Simulation summary

Sn₂InCu₆Rh₃ [C2/m, #12]
functional: optPBE-vdW
unit-cell volume (Z = 2): 357.8 Å³
volume per atom: 14.91 Å³

Pt₂SnSe₆ [C2/m, #12]
functional: r2SCAN+rVV10
unit-cell volume (18 atoms): 422.4 Å³
volume per atom: 23.47 Å³